Computed values

Q: What does HSE06+D3 give for triclinic C<sub>30</sub>H<sub>20</sub> (P-1, triclinic) (at 2 GPa)?
A: The dilatation ΔV/V is -11.73 %.

Task: estimate the r2SCAN result for tetragonal AlGaN<sub>3</sub>Sc (I4mm, tetragonal) (at 8 GPa).
Answer: dilatation ΔV/V -3.220 %